DFT results

Formula  Symmetry  Case  measured  Functional  Heat of formation [eV atom⁻¹]
Ta2MoTc  Fm-3m, cubic  -  -  PBE  -0.34
rock-salt NbC  Fm-3m, cubic  -  formation enthalpy = -140.6 kJ/mol (fcc, 298 K)  r²SCAN  -0.64
TlTaCl6  P-31c, trigonal  -  -  PBE  -1.36
Cs3RhPb4  P4/mmm, tetragonal  -  -  r²SCAN  -0.26
NiCu2Pt  F-43m, cubic  -  -  MACE-MPA-0 (machine-learned potential)  -0.02
scheelite-type NaTcO4  -  -  -  rev-vdW-DF2  -1.76
LaNiAs  I41md, tetragonal  treated as non-magnetic  -  PBE  -1.07
HfTaC2  P-6m2, hexagonal  -  -  r²SCAN  -0.76
LiLa2Zn2  P4/mbm, tetragonal  -  -  r²SCAN  -0.20
ScAl2N3  P3m1  -  -  PBE  -1.38
NaLiY2Te4  Imma  -  -  r²SCAN  -1.55
Sc2TiB6  R-3m, rhombohedral  -  -  PBEsol  -0.95